crystal & space group & method & result \\
\hline
TiCu$_{2}$Al & F$\bar{4}$3m & r2SCAN meta-GGA & unit-cell volume 215.3 Å³; number of atoms in the cell 16 \\
Mg$_{2}$CdSe$_{3}$ & Cmc2$_{1}$ & r²SCAN+rVV10 & unit-cell volume (Z = 4) 641.8 Å³; volume per atom 26.74 Å³ \\
V$_{2}$CO & R$\bar{3}$m & DFT (PBE) & unit-cell volume (hexagonal axes, 12 atoms) 111.6 Å³ \\
Y3Bi2Se & P-3m1 & r²SCAN+rVV10 & unit-cell volume 171.5 Å³; number of atoms in the cell 6 \\
Ti$_{5}$Nb$_{7}$Cu$_{2}$ & P4mm & r2SCAN meta-GGA & unit-cell volume 233.8 Å³; number of formula units Z 1 \\
AlPN$_{2}$ & P$\bar{6}$m2 & PBE+D3(BJ) & unit-cell volume 48.66 Å³; number of formula units Z 1 \\
BaPd$_{3}$Si$_{5}$ & C2 & r2SCAN meta-GGA & unit-cell volume 692.6 Å³; number of formula units Z 4 \\
Cs$_{3}$AuGe$_{4}$ & Pmmn & DFT (PBEsol) & unit-cell volume 562.2 Å³; number of formula units Z 2 \\